DFT results

formula  space group  theory  result
Ge2 N1 Y4  I4/mmm, No. 139  PBEsol  cell volume (14 atoms) 310.7 Å³
K2 Nb1 O6 Ta1  Fm-3m, No. 225  PBEsol  unit cell volume 507.5 Å³; number of formula units Z 4; volume per atom 12.69 Å³
W7Ta  P-4m2  r2SCAN  unit cell volume 131.4 Å³; number of formula units Z 1
Ir1 La4 Te3  Cmmm, No. 65  r2SCAN+rVV10  unit-cell volume (16 atoms) 519.4 Å³; volume per atom 32.46 Å³
Cr1 O3 Tl1  R3c, No. 161  r2SCAN+U+rVV10  cell volume V (hexagonal axes) 333.0 Å³; number of formula units Z 6
PbBeO2  P3121  r2SCANh  cell volume V (12 atoms) 148.0 Å³
As1 Br4 Cl1 Mg4  P-6, No. 174  LDA  unit cell volume 263.3 Å³; number of formula units Z 1
Bi1 Nb2 Sb1 Ti2  I4mm, No. 107  r2SCAN  unit cell volume (12 atoms) 248.3 Å³; volume per atom 20.69 Å³
Al3 Ga1 P3 Sb1  Amm2, No. 38  r2SCAN  volume of the unit cell 359.5 Å³; number of formula units Z 2
langasite-type Ca3Ga3NbSi2O14  -  r2SCAN  cell volume 282.9 Å³; number of formula units Z 1
As1 Li1 Mn2 O6  R3, No. 146  r2SCAN+U  unit cell volume (hexagonal axes) 282.6 Å³; number of atoms in the cell 30
ordered Sn0.25Ge0.75  Cmcm, No. 63  GFN1-xTB (tight binding)  volume of the unit cell (16 atoms) 418.3 Å³
Ga3SbN4  P-43m  PET-OMat-S (machine-learned potential)  unit cell volume (8 atoms) 108.4 Å³
MgIn5Sn  P4/mmm  r2SCAN  volume of the unit cell 185.6 Å³; number of formula units Z 1
ordered SnS1.75Se0.25  Pm, No. 6  PBE+D3(BJ)  conventional cell volume (12 atoms) 276.0 Å³
As2 Co2 Mg1  Fmmm, No. 69  MACE-MPA-0 (machine-learned potential)  unit cell volume 306.1 Å³; number of formula units Z 4; volume per atom 15.30 Å³
La3IrO7  Cmcm  MACE-MPA-0 (machine-learned potential)  volume of the unit cell (44 atoms) 647.0 Å³
Bi4 O18 Sr2 Ti5  P1, No. 1  HSE06  cell volume V 737.2 Å³; number of formula units Z 2
Ag1 Ba1 Se3 Y1  Cmcm, No. 63  PBEsol  unit cell volume 621.9 Å³; number of atoms in the cell 24
Mn1 Ni3 Zn4  Immm, No. 71  r2SCAN  unit cell volume (Z = 2) 195.8 Å³
Sr3PtN2S2  P4/mmm  r2SCAN  unit-cell volume 175.4 Å³; number of atoms in the cell 8
As1 Lu1 O6 Sr2  C2/m, No. 12  PBEsol  volume of the conventional unit cell (20 atoms) 250.2 Å³
Ta3Mo  P4/mmm  EAM (force field)  unit cell volume (Z = 1) 69.21 Å³
Sr2SnNbO6  P4/mmm  rSCAN  volume of the conventional unit cell 134.9 Å³; number of formula units Z 1